Calculations on orthorhombic ReTiMo$_{2}$Te$_{8}$ [Pmm2, orthorhombic] with rVV10 yield a net moment per formula unit of 0.21 μB. Calculations on AgZn3InS5 [P1] with r2SCAN+rVV10 yield a net moment per formula unit of 0.00 μB. With DFT (r2SCAN), we obtain for tetragonal Sc$_{3}$HfAg$_{2}$ [P4/mmm, tetragonal] a net moment per formula unit of 0.00 μB. Calculations on monoclinic CrPt$_{3}$S$_{8}$ [C2/m, monoclinic] with BEEF-vdW (remark: another spin order may be lower) yield a net moment per formula unit of 2.55 μB. With DFT (r2SCAN), we obtain for monoclinic BaZn$_{2}$AsP [P2$_{1}$/c, monoclinic] a net moment per formula unit of 0.00 μB. Calculations on rhombohedral HfTiCN [R3m, rhombohedral] with DFT (r2SCAN) yield a net moment per formula unit of 0.00 μB. With DFT (r2SCAN), we obtain for Rb2ReF6 [P-3m1] a net moment per formula unit of 0.00 μB. Calculations on orthorhombic TaFe$_{3}$Ni$_{2}$ [Fmm2, orthorhombic] with DFT (r2SCAN) (remark: another spin order may be lower) yield a net moment per formula unit of 8.40 μB.